- wurtzite GaN (space group P63mc), In on Ga's site next to Sn on Ga's site: hybrid DFT (HSE06) binding energy (p-type limit, E_F = E_v, > 0 is attractive) -0.03 eV, binding energy (E_F = E_v + E_g/2, > 0 is attractive) -0.03 eV, binding energy (n-type limit, E_F = E_c, > 0 is attractive) -0.03 eV, binding energy (neutral defects, > 0 is attractive) -0.03 eV
- hafnium(IV) oxide (space group Pca2_1), Y(Hf)–Y(Hf): PBE0 binding energy (Y(Hf)^{0} + Y(Hf)^{0} → (Y(Hf)–Y(Hf))^{0}, > 0 is attractive) 0.30 eV, binding energy (Y(Hf)^{-} + Y(Hf)^{-} → (Y(Hf)–Y(Hf))^{2-}, > 0 is attractive) -0.14 eV